DFT results

According to r2SCAN, rhombohedral Cu2NiAu3Ag3In6 (R3) has an excess enthalpy over a mechanical mixture of P3m1 NiAuAgIn2 and P3m1 CuAuAgIn2 of -2.926 meV/atom.